At the r²SCAN+D3(BJ) level, SrPdO3 (C2/m) (+2% biaxial strain in the (010) plane) shows a mean high-frequency relative permittivity of 5.517 and a zero-frequency electronic refractive index (directional average) of 2.349. According to r²SCAN+rVV10, CrO3 (Amm2, #38) has a chromium electric field gradient (Vzz) of 5.53 ×10²¹ V/m², a η of the EFG at Cr of 0.28, an unsigned quadrupole coupling constant (QCC) of Cr of 20.0 MHz and a highest nuclear quadrupole resonance frequency of chromium of 10.1 MHz. According to HSE06, AcClO3Ti (C2/m, #12) has a calculated direct gap Eg^dir of 5.05 eV, a calculated Eg (with SOC) of 4.86 eV and a calculated spin-orbit-corrected direct band-gap energy of 5.01 eV. At the HSE06 level, conduction electrons in zircon ErO4V shows a thermoelectric power (TEP) at 600 K with doping of 1e+18 per cubic centimetre of -600 μV/K, a thermoelectric power (TEP) at 600 K with doping of 1e+19 per cubic centimetre of -402 μV/K, a thermoelectric power (TEP) at 600 K with doping of 1e+20 per cubic centimetre of -212 μV/K and a thermoelectric power (TEP) at 600 K with doping of 1e+21 per cubic centimetre of -70 μV/K. According to r²SCAN, the (001) B5Y2 surface (P2_1/c, #14) (terminated by half a plane of Y, with B, Y, B, B, 2 B, 2 B, B, B, Y, B and 2 Y beneath) has a tensile surface stress τ averaged over in-plane directions of 0.9 N/m. According to r²SCAN, beta-HNb has a 450 nm reflectance of 50 %, a 550 nm reflectance of 53 %, a 633 nm reflectance of 55 % and a 650 nm reflectance of 56 %. At the PET-MAD-S 1.6+D3(BJ) (machine-learned potential) level, BaScLiTe3 (P21/m) shows a heat of formation of -1.64 eV/atom. At the r²SCAN level, Sc3MgO (Cm) shows an orbital-resolved DOS at EF for Sc 3d (eV⁻¹ per Sc atom) of 1.02 and an orbital-resolved DOS at EF for O 2p (eV⁻¹ per O atom) of 0.036. At the PET-OMat-S (machine-learned potential) level, Cs2F5Mo (P4/mmm, #123) (-1.5% (001) biaxial strain) (remark: not the ground state) shows a lowest Γ-point phonon frequency excluding acoustic modes (imaginary reported as negative) of 40.75 cm^-1. At the r²SCAN+rVV10 level, AsIn3Te3 (Cm, #8) shows a conduction-band effective mass of 0.08 m_e. According to G0W0 with the Bethe-Salpeter equation (from r²SCAN), O8SnZr3 (P-43m, #215) has a calculated optical energy gap from BSE on top of G0W0 of 5.45 eV, an energy of the lowest-lying direct excitonic state at the G₀W₀+BSE level of 5.50 eV and a calculated exciton binding energy included in the optical gap of 0.62 eV. At the r²SCAN level, AlCa2Ge3Pt4 (P-4m2, #115) shows a mean Ca Bader volume of 13.3 Å^3, a mean Pt Bader volume of 25.7 Å^3, a mean Al Bader volume of 7.0 Å^3 and a mean Ge Bader volume of 16.3 Å^3. According to HSE06 (on a learned potential's structures, which DFT didn't relax again where its forces were small, with any size correction from that potential's own relaxations, and in HSE06's lattice), scheelite GeO4Zr has a HSE06 diffusion barrier for interstitial copper along the most favourable path of 0.881 eV. At the r²SCAN level, CuO3Ru (Im-3, #204) shows a modulus of elasticity in shear of 90.5 GPa, a Young's modulus of 242 GPa, a Poisson ratio (ν) of 0.33, a theoretical density of 7.05 g cm⁻³, an inverse volume compressibility of 243 GPa and a universal anisotropy index (5G_V/GR + KV/KR − 6) of 0.50. At the r²SCAN+U+rVV10 level, FeHfBr6 (C2/c) shows an average spin moment per Fe atom including induced moments of 4 μB. According to r²SCAN, TlGaP4O12 (C2/m) has a Ga 4p PDOS per atom integrated over occupied states of 0.8, a mean energy of the filled gallium 4p states measured from the valence band edge of -5.90 eV, a P 3p PDOS per atom integrated over occupied states of 1.1, a mean energy of the filled phosphorus 3p states measured from the valence band edge of -6.14 eV, an O 2p PDOS per atom integrated over occupied states of 4.9 and a mean energy of the filled oxygen 2p states measured from the valence band edge of -3.45 eV. At the HSE06 level, Ce on the Lu site in BaLu2O4 (Pnma, #62) (Wyckoff 4c, x = 0.07, y = 0.25, z = 0.39) (remark: further charges may be stable) shows a (1+/0) donor level above the valence band of 2.80 eV and a (1+/0) donor level below the conduction band of 1.92 eV. According to r²SCAN, Nb3PtC (Cmcm) has an incompressibility of 234 GPa. At the r²SCAN level, MnRh5Ti4 (P4/mmm, #123) shows a CIELAB lightness of 74, an a* value of 1, a color parameter b* of -3 and a C* value in CIELAB color space of 3. At the r²SCAN level, B2Ru5VZr2 (P4/mbm, #127) shows an Im ε_inter at ħω = 0.5 eV of 12, an Im ε_inter at ħω = 0.75 eV of 12, an Im ε_inter at ħω = 1 eV of 17, an Im ε_inter at ħω = 1.25 eV of 24, an Im ε_inter at ħω = 1.5 eV of 36 and an Im ε_inter at ħω = 2 eV of 33. According to PBEsol, Hf5Ni (P4/mmm, #123) (keeping the Hf5Pd lattice) has a lowest Γ-point phonon frequency excluding acoustic modes (imaginary reported as negative) of 47.02 cm^-1. At the r²SCAN + spin-orbit coupling level, conduction electrons in BeCu2SnTe4 (I-4, #82) (remark: The undoped crystal's own electrons and holes change the coefficient by 10 μV/K or more up to 10¹⁸ per cm³ at 300 K, up to 10¹⁹ at 600 K and up to 10²⁰ at 900 K, and the second set's often at heavier doping and lower temperature too. Those values hang on the gap, and on giving electrons and holes the same relaxation time. r2SCAN usually makes a gap too narrow. HSE06 gives these bands a gap of 0.57 eV) shows a thermoelectric power (TEP) at 600 K with doping of 1e+18 per cubic centimetre of -66 μV/K, a thermoelectric power (TEP) at 600 K with doping of 1e+19 per cubic centimetre of -155 μV/K, a thermoelectric power (TEP) at 600 K with doping of 1e+20 per cubic centimetre of -148 μV/K and a thermoelectric power (TEP) at 600 K with doping of 1e+21 per cubic centimetre of -58 μV/K. According to HSE06 + spin-orbit coupling, mobile holes (h⁺) in BaCa2MgO8Si2 (P-3m1, #164) has a largest ratio of power factor to scattering time at room temperature of 12 ×10¹⁰ W/(m K² s), a largest ratio of power factor to scattering time at 600 K of 26 ×10¹⁰ W/(m K² s) and a largest ratio of power factor to scattering time at 900 K of 33 ×10¹⁰ W/(m K² s). According to PBEsol, AgCo2Zr2 (P4/mbm, #127) has a lowest Γ-point phonon frequency excluding acoustic modes (imaginary reported as negative) of 97.99 cm^-1.